First-principles data

Within DFT (r2SCAN), the Y-Zr-Ru compound Y2ZrRu3 (Cmmm, #65) is found to have a volume of the conventional unit cell of 449.5 Å³ and a number of formula units Z of 4.
Within r²SCAN+rVV10, Cl2 H1 Na1 (R-3m, #166) is found to have a unit cell volume (hexagonal axes) of 265.6 Å³ and a number of atoms in the cell of 12.
HfSn3Zr4N2 (Fmmm) was studied in mBEEF, where its conventional cell volume equals 764.9 Å³ and its number of formula units Z equals 4.
Within vdW-DF-cx, NaAg2 (Fd-3m) is found to have a conventional cell volume (24 atoms) of 491.6 Å³.
Within EAM (force field), the Fe-Ni compound Fe7Ni3 (C2/m, #12) is found to have a unit cell volume of 211.9 Å³ and a number of atoms in the cell of 20.
SrScHfPt2 (I-4m2) was studied in r²SCAN+SOC, where its unit cell volume (Z = 2) equals 232.0 Å³.
KSr2YPtZn3 (P-3m1) was studied in r²SCAN+rVV10, where its cell volume V (16 atoms) equals 520.6 Å³ and its volume per atom equals 32.54 Å³.
C1 N1 Nb1 W1 (Pmm2, #25) was studied in DFT-PBE, where its volume of the conventional unit cell equals 86.33 Å³, its number of atoms in the cell equals 8 and its volume per atom equals 10.79 Å³.
Cs2SnPbF6 (cesium tin lead fluoride) (P4/mmm, #123) was studied in SevenNet-0 (machine-learned potential), where its unit cell volume equals 228.8 Å³, its number of atoms in the cell equals 10 and its volume per atom equals 22.88 Å³.
Zr3S4Te2 (P-3m1) was studied in rVV10, where its unit cell volume equals 232.1 Å³ and its number of formula units Z equals 1.
La2In3N5 (lanthanum indium nitride) (P21, #4) was studied in DFT (r2SCAN), where its unit-cell volume (20 atoms) equals 356.8 Å³.
Within SCAN+rVV10, CaLiP (calcium lithium phosphide) (P63/mmc, #194) is found to have a unit cell volume of 114.2 Å³, a number of atoms in the cell of 6 and a volume per atom of 19.04 Å³.
Within AM05, KAuI2 (potassium gold iodide) (P63/mmc, #194) is found to have a conventional cell volume (Z = 2) of 462.4 Å³.
Within DFT-PBE, I1 In1 Te1 (P21/c, #14) is found to have a unit cell volume (Z = 4) of 543.6 Å³.
Within PBE+D3(BJ), c-BP is found to have a unit cell volume (Z = 4) of 90.83 Å³.
Al2 B4 N5 Sb1 (Cm, #8) was studied in r²SCAN+rVV10 (remark: doubtful: the cells may differ in a second way, such as a distortion that only some of them made, so their differences needn't come from the stated change), where its volume of the unit cell equals 236.3 Å³, its number of formula units Z equals 2 and its volume per atom equals 9.846 Å³.
Within DFT (LDA), Cd2 Mg1 S1 Se2 (Immm, #71) is found to have a volume of the unit cell of 244.8 Å³ and a number of atoms in the cell of 12.
Ba2 Ge4 Ni2 Sb1 Sn1 (Amm2, #38) was studied in PET-OMat-S (machine-learned potential), where its unit cell volume equals 453.8 Å³ and its number of formula units Z equals 2.
PtAl4 (R-3m) was studied in r²SCAN-L, where its conventional cell volume (hexagonal axes) equals 233.9 Å³ and its number of atoms in the cell equals 15.
Within PET-OMat-S (machine-learned potential), TaVAu10 (Imm2) (remark: not the ground state) is found to have a unit cell volume of 419.2 Å³ and a number of formula units Z of 2.
F9 O3 V4 (P1, #1) was studied in r²SCAN+U, where its conventional cell volume (16 atoms) equals 201.8 Å³.
CsZnSbCl6 (P312) was studied in SCAN+rVV10, where its cell volume V (Z = 1) equals 292.6 Å³.
Within TM, Ag2 Ba1 S2 Se2 Sn1 (C2, #5) is found to have a unit cell volume (Z = 2) of 414.9 Å³.
Within DFT-PBEsol, the Sr-Ag-Pd-Ga compound SrAgPd2Ga (I-4m2, #119) is found to have a volume of the conventional unit cell (10 atoms) of 203.9 Å³.